Formula & Symmetry & Functional & Result \\
\hline
MgNi$_2$Al & #225 & DFT-r2SCAN & electrons per atom (filled shells, Ni 3d) 9.0; band centre from the Fermi level (filled shells, Ni 3d) -2.01 eV; electrons per atom (filled shells, Al 3p) 2.9; band centre from the Fermi level (filled shells, Al 3p) -3.57 eV \\
K2Te2O5 & P21/c & DFT-r2SCAN & electrons per atom (filled shells, O 2p) 5.0; band centre from the valence band top (filled shells, O 2p) -2.17 eV \\
Li2MgRhO4 & P2/m & DFT-r2SCAN & electrons per atom (filled shells, Rh 4d) 7.0; band centre from the Fermi level (filled shells, Rh 4d) -3.42 eV; electrons per atom (filled shells, O 2p) 5.1; band centre from the Fermi level (filled shells, O 2p) -3.51 eV \\
SrZnCo2F8 & P2/m & r2SCAN+U & electrons per atom (filled shells, Zn 3d) 10; band centre from the valence band top (filled shells, Zn 3d) -4.06 eV; electrons per atom (filled shells, Co 3d) 7.1; band centre from the valence band top (filled shells, Co 3d) -2.15 eV; electrons per atom (filled shells, F 2p) 5.8; band centre from the valence band top (filled shells, F 2p) -3.61 eV \\
Pt$_6$AuZn & #123 & DFT-r2SCAN & electrons per atom (filled shells, Pt 5d) 9.0; band centre from the Fermi level (filled shells, Pt 5d) -3.24 eV; electrons per atom (filled shells, Au 5d) 9.7; band centre from the Fermi level (filled shells, Au 5d) -4.49 eV; electrons per atom (filled shells, Zn 3d) 10; band centre from the Fermi level (filled shells, Zn 3d) -7.21 eV \\
C$_{10}$H$_{11}$BrO & #4 & r2SCAN+rVV10 & electrons per atom (filled shells, Br 4p) 5.1; band centre from the valence band top (filled shells, Br 4p) -1.44 eV \\
Ca2Co12As7 & P-6 & DFT-r2SCAN & electrons per atom (filled shells, Co 3d) 7.9; band centre from the Fermi level (filled shells, Co 3d) -1.96 eV; electrons per atom (filled shells, As 4s) 1.6; band centre from the Fermi level (filled shells, As 4s) -12.48 eV; electrons per atom (filled shells, As 4p) 3.9; band centre from the Fermi level (filled shells, As 4p) -4.88 eV \\
TaRuRhGe & #119 & DFT-r2SCAN & electrons per atom (filled shells, Ta 5d) 3.8; band centre from the Fermi level (filled shells, Ta 5d) -3.73 eV; electrons per atom (filled shells, Ru 4d) 7.4; band centre from the Fermi level (filled shells, Ru 4d) -2.98 eV; electrons per atom (filled shells, Rh 4d) 8.3; band centre from the Fermi level (filled shells, Rh 4d) -3.53 eV \\
Hg3SnH4 & P-1 & DFT-r2SCAN & electrons per atom (filled shells, Hg 5d) 10; band centre from the Fermi level (filled shells, Hg 5d) -7.20 eV; electrons per atom (filled shells, Sn 5s) 1.8; band centre from the Fermi level (filled shells, Sn 5s) -7.04 eV; electrons per atom (filled shells, Sn 5p) 2.9; band centre from the Fermi level (filled shells, Sn 5p) -3.03 eV \\
K$_2$Pd$_3$Te$_4$ & #69 & r2SCAN+rVV10 & electrons per atom (filled shells, K 3p) 6.0; band centre from the valence band top (filled shells, K 3p) -14.97 eV; electrons per atom (filled shells, Pd 4d) 9.3; band centre from the valence band top (filled shells, Pd 4d) -3.07 eV; electrons per atom (filled shells, Te 5s) 1.8; band centre from the valence band top (filled shells, Te 5s) -11.58 eV \\
ordered Cu$_3$Ge$_{0.75}$Si$_{0.25}$ & #123 & DFT-r2SCAN & electrons per atom (filled shells, Si 3p) 3.4; band centre from the Fermi level (filled shells, Si 3p) -4.48 eV \\
Sc$_8$C$_3$NSe$_3$ & #166 & DFT-r2SCAN & electrons per atom (filled shells, Se 4p) 4.7; band centre from the Fermi level (filled shells, Se 4p) -4.29 eV \\
La$_8$ZnGa$_2$ & #12 & DFT-r2SCAN & electrons per atom (filled shells, La 5d) 2.3; band centre from the Fermi level (filled shells, La 5d) -1.16 eV; electrons per atom (filled shells, La 4f) 0.1; band centre from the Fermi level (filled shells, La 4f) -0.76 eV; electrons per atom (filled shells, Zn 3d) 9.9; band centre from the Fermi level (filled shells, Zn 3d) -7.16 eV \\
ThPu$_2$Se$_3$ & #12 & r2SCAN+rVV10 & electrons per atom (filled shells, Se 4p) 4.2; band centre from the Fermi level (filled shells, Se 4p) -4.63 eV \\
Co$_6$Ga$_5$Ge & #65 & DFT-r2SCAN & electrons per atom (filled shells, Ge 4s) 1.3; band centre from the Fermi level (filled shells, Ge 4s) -10.19 eV; electrons per atom (filled shells, Ge 4p) 2.9; band centre from the Fermi level (filled shells, Ge 4p) -5.13 eV \\
Hf$_3$Zn$_3$C & #227 & DFT-r2SCAN & electrons per atom (filled shells, Hf 5d) 3.2; band centre from the Fermi level (filled shells, Hf 5d) -2.51 eV; electrons per atom (filled shells, Zn 3d) 9.9; band centre from the Fermi level (filled shells, Zn 3d) -7.48 eV; electrons per atom (filled shells, C 2p) 3.4; band centre from the Fermi level (filled shells, C 2p) -3.65 eV \\